Calculated properties

[r²SCAN+rVV10] NaLiTlBr3 in P21/m, monoclinic: volume of the unit cell (Z = 2) = 348.4 Å³
[DFT-r2SCAN] Y2CuHfO6 in P21/c, monoclinic: volume of the unit cell (Z = 4) = 483.2 Å³
[MACE-MPA-0 (machine-learned potential)] Ag2ZnO2 in P21/c, monoclinic: volume of the unit cell (20 atoms) = 301.1 Å³
[DFT (LDA)] BaBrI in P3m1, trigonal: volume of the unit cell (Z = 1) = 126.7 Å³
[SevenNet-0+D3(BJ) (machine-learned potential)] Hf3ZrSe8 in P2/m, monoclinic: volume of the unit cell (12 atoms) = 293.7 Å³, volume per atom = 24.47 Å³
[HSE06+D3] KOH·H2O in P21, monoclinic: volume of the unit cell (12 atoms) = 121.8 Å³
[DFT (LDA)] YGaO2S in P4mm, tetragonal: volume of the unit cell = 74.96 Å³, number of atoms in the cell = 5, volume per atom = 14.99 Å³
[PET-OMat-S (machine-learned potential)] TaNbRu4Rh2 in P4/mmm, tetragonal: volume of the unit cell = 118.3 Å³, number of formula units Z = 1
[DFT-r2SCAN] chalcopyrite AgGaSe2 in I-42d, tetragonal: volume of the unit cell = 398.0 Å³, number of formula units Z = 4, volume per atom = 24.87 Å³
[r²SCAN+rVV10] FrCu2IBr2 in P21/m, monoclinic: volume of the unit cell = 364.7 Å³, number of atoms in the cell = 12
[DFT-PBE] rock-salt ZrC: volume of the unit cell (8 atoms) = 104.0 Å³
[DFT-PBEsol] PdCuAl2 in Fm-3m: volume of the unit cell (16 atoms) = 216.2 Å³
[EAM (force field)] PdNi in R-3m, rhombohedral: volume of the unit cell (hexagonal axes, 6 atoms) = 79.22 Å³
[DFT-PBE] YScIn2Al2N6 in C2, monoclinic: volume of the unit cell (24 atoms) = 279.8 Å³
[r²SCAN+D3(BJ)] ZnS in R-3m, rhombohedral: volume of the unit cell (hexagonal axes, 12 atoms) = 239.7 Å³
[DFT-HSE06] SrGeIrO6 in P312, trigonal: volume of the unit cell = 120.4 Å³, number of atoms in the cell = 9, volume per atom = 13.38 Å³
[DFT-PBEsol] Ti3Mn2FeN in Fd-3m, cubic: volume of the unit cell = 1316 Å³, number of atoms in the cell = 112, volume per atom = 11.75 Å³
[DFT (LDA)] MoAu in Cmme, orthorhombic: volume of the unit cell = 127.7 Å³, number of atoms in the cell = 8
[r²SCANh] K2CuP in Cmcm, orthorhombic: volume of the unit cell (16 atoms) = 416.5 Å³
[vdW-DF2] Sn2ZrSe6 in R-3, rhombohedral: volume of the unit cell (hexagonal axes, Z = 3) = 801.8 Å³
[SCAN+rVV10] Mo2SSe3 in Pmn21: volume of the unit cell (12 atoms) = 239.2 Å³
[DFT-PBEsol] TaMoN2 in P-6, hexagonal: volume of the unit cell (12 atoms) = 131.6 Å³
[PET-MAD-S 1.6+D3(BJ) (machine-learned potential)] CaZnP in C2/m: volume of the unit cell = 247.8 Å³, number of atoms in the cell = 12, volume per atom = 20.65 Å³
[Hartree-Fock] LiFeSn2O6 in R3, rhombohedral (remark: not the ground state): volume of the unit cell (hexagonal axes, Z = 3) = 332.9 Å³, volume per atom = 11.10 Å³
[r²SCAN+rVV10] HgWO4 in Pbcn, orthorhombic: volume of the unit cell (Z = 4) = 331.9 Å³
[DFT-PBEsol] Hf3TaN4 in P4/mmm, tetragonal: volume of the unit cell = 89.26 Å³, number of atoms in the cell = 8, volume per atom = 11.16 Å³
[PET-OMAD-S (machine-learned potential)] CdInS2Br in C2/m, monoclinic: volume of the unit cell = 475.9 Å³, number of atoms in the cell = 20
[DFT-r2SCAN] NiMnS2 in Pmc21, orthorhombic: volume of the unit cell = 151.2 Å³, number of formula units Z = 2
[DFT-r2SCAN] RbCuAlF6 in P312, trigonal: volume of the unit cell = 139.0 Å³, number of formula units Z = 1
[DFT-PBEsol] Ti4GeSi in I422, tetragonal: volume of the unit cell = 185.5 Å³, number of formula units Z = 2
[SevenNet-l3i5 (machine-learned potential)] Cu2CdIn2Se5 in Cm: volume of the unit cell (20 atoms) = 525.7 Å³
[DFT-PBEsol] VRh in Pm-3m, cubic: volume of the unit cell = 27.11 Å³, number of atoms in the cell = 2